Simulation summary

crystal	space group	theory	result
BaNi2	P21/m	r2SCAN+rVV10	convex hull distance ΔE_hull 86 meV/atom; cohesion energy 3.93 eV/atom; N(EF) 0.87 per eV per atom; unenhanced Sommerfeld coefficient γ 6.15 mJ/(mol K²); mass density 5.11 g/cc
Ir2TiScLa	I-4m2	r²SCAN	convex hull distance ΔE_hull 52 meV/atom; cohesion energy 6.23 eV/atom; N(EF) 0.78 per eV per atom; unenhanced Sommerfeld coefficient γ 9.20 mJ/(mol K²); mass density 9.75 g/cc; energy of formation including the spin-orbit interaction -0.847 eV/atom